Calculated properties

Q: What does GFN1-xTB (tight binding) give for HfGeSi$_4$N$_8$ (space group P1)?
A: The unit cell volume is 157.9 Å³, the number of atoms in the cell is 14 and the volume per atom is 11.28 Å³.

Q: What does DFT (PBEsol) give for PbSi3C2Ge2 (space group Amm2)?
A: The unit cell volume is 272.6 Å³, the number of atoms in the cell is 16 and the volume per atom is 17.04 Å³.

Task: estimate the DFT (r2SCAN) result for scandium arsenide (space group P6$_3$/mmc).
Answer: unit cell volume (Z = 6) 248.8 Å³

Task: estimate the PBE+U result for NaNiSn$_3$O$_8$ (space group Cm).
Answer: unit cell volume 351.0 Å³ and number of atoms in the cell 26

Task: estimate the DFT (PBEsol) result for SbGaPAs (space group Pmm2).
Answer: unit cell volume (Z = 1) 103.2 Å³

Q: What does DFT (r2SCAN) give for Ta$_3$Ru$_4$Cu$_2$ (space group I4/mmm)?
A: The unit cell volume is 264.1 Å³, the number of atoms in the cell is 18 and the volume per atom is 14.67 Å³.

Q: What does MACE-MPA-0 (machine-learned potential) give for stannite Cu2ZnGeSe4 (space group I-42m)?
A: The unit cell volume is 361.5 Å³, the number of atoms in the cell is 16 and the volume per atom is 22.60 Å³.

Q: What does MACE-MPA-0 (machine-learned potential) give for WRu (space group P4/mmm)?
A: The unit cell volume (2 atoms) is 30.07 Å³.

Q: What does DFT (r2SCAN) give for Ti$_2$Ta$_2$O$_9$ (space group Pmmn)?
A: The unit cell volume is 370.2 Å³, the number of formula units Z is 2 and the volume per atom is 14.24 Å³.

Q: What does DFT-LDA give for digallium pentatelluride (space group I4/m)?
A: The unit cell volume is 407.1 Å³ and the number of atoms in the cell is 14.

Q: What does DFT (r2SCAN) give for LiYTe$_2$ (space group P$\bar{3}$m1)?
A: The unit cell volume is 114.9 Å³ and the number of atoms in the cell is 4.

Q: What does DFT (r2SCAN) give for CrWB$_8$ (space group Pmmm)?
A: The unit cell volume (Z = 1) is 79.94 Å³.

Task: estimate the hybrid DFT (HSE06) result for L10 NiFe (space group P4/mmm).
Answer: unit cell volume (2 atoms) 23.12 Å³ and volume per atom 11.56 Å³

Task: estimate the BEEF-vdW result for Ti$_3$Pd$_2$ (space group I4/mmm).
Answer: unit cell volume 164.1 Å³ and number of atoms in the cell 10

Task: estimate the HSE06+D3 result for Hg$_2$SO$_3$F$_4$ (space group P2$_1$/c).
Answer: unit cell volume (40 atoms) 555.6 Å³

Q: What does TM give for tetragonal diplatinum silicide?
A: The unit cell volume (Z = 2) is 91.52 Å³.